First-principles data

## O2Te (Fdd2, no. 43)
DFT-r2SCAN results
largest Pockels coefficient: 7.13 pm/V
largest n3r: 60.6 pm/V
largest n3r over the permittivity along the field: 6.66 pm/V

## Au3La3Sb4 (I-43d, no. 220)
r2SCAN and r2SCAN+rVV10 results
largest Pockels coefficient: 0.37 pm/V
largest n3r: 40.1 pm/V
largest n3r over the permittivity along the field: 1.44 pm/V
refractive index: 4.756